Computed values

compound  symmetry  method  remark  total magnetic moment per formula unit [μB]
monoclinic H3O7PU  Pc  r2SCAN+rVV10  -  0.00
monoclinic PtSe4V  C2/m  BEEF-vdW  another spin order may be lower  1.00
rhombohedral HfI6Na2  R-3  r2SCAN+rVV10  -  0.00
A15 triniobium tin  -  BLYP  -  0.00
tetragonal lithium calcium germanate  I-42m  r2SCAN+rVV10  -  0.00
orthorhombic Mo7OsS16  Amm2  r2SCAN+rVV10  -  0.00
Pd6CuZn2Tl  P4/nmm  DFT (r2SCAN)  -  0.00
Co8In  I4/mmm  hybrid DFT (HSE06)  -  13.96